DFT results

When Cd3Ni3(AsO4)4 (P21/c) is calculated with r2SCAN+U, the free path beyond which half of the heat is carried at 300 K by the Boltzmann equation in r2SCAN+U is 1.8 nm and the share of the heat-carrying phonons' scattering that is by four-phonon collisions at 300 K by the Boltzmann equation in r2SCAN+U is 28.1 %.